cadmium zinc sulfide (CdZnS2) (space group P3m1, No. 156)
functional: DFT-PBE
unit cell volume: 184.5 Å³
number of atoms in the cell: 8

RuOsAl4 (space group Cmmm)
functional: PET-OMAD-S (machine-learned potential)
unit-cell volume: 164.7 Å³
number of formula units Z: 2

gold bismuth oxide (AuBiO2) (space group P2_1/m, No. 11)
functional: r2SCAN+D3(BJ)
unit-cell volume (8 atoms): 137.6 Å³
volume per atom: 17.20 Å³

AuSn intermetallic (space group I4/mmm, No. 139)
functional: DFT (r2SCAN)
conventional cell volume (Z = 8): 375.7 Å³

gallium bromide (Ga3Br5) (space group P4/mmm, No. 123)
functional: r2SCAN+rVV10
volume of the conventional unit cell: 214.7 Å³
number of formula units Z: 1
volume per atom: 26.84 Å³

In2TiN3 (space group Cmmm)
functional: r2SCAN-L
unit cell volume (Z = 4): 286.3 Å³
volume per atom: 11.93 Å³

O6 Pb1 Sr1 Ti1 Zr1 (space group Pmm2, No. 25)
functional: MACE-MPA-0+D3(BJ) (machine-learned potential)
volume of the conventional unit cell: 136.9 Å³
number of formula units Z: 1

Ti4Co3Ni intermetallic (space group Amm2, No. 38)
functional: DFT-PBEsol
conventional cell volume: 206.9 Å³
number of atoms in the cell: 16

La4Mn intermetallic (space group P-3m1, No. 164)
functional: DFT-PBE
unit-cell volume (5 atoms): 165.0 Å³

Co3AgPt2Sb6 (space group R-3)
functional: r2SCAN+rVV10
volume of the unit cell (hexagonal axes): 670.9 Å³
number of formula units Z: 3

SrInBi intermetallic (space group P3m1, No. 156)
functional: PET-OMat-S (machine-learned potential)
volume of the unit cell (3 atoms): 108.0 Å³
volume per atom: 35.99 Å³

scandium zirconium nitride (Sc2Zr7N10) (space group C2/m, No. 12)
functional: DFT (r2SCAN)
cell volume: 471.2 Å³
number of formula units Z: 2
volume per atom: 12.40 Å³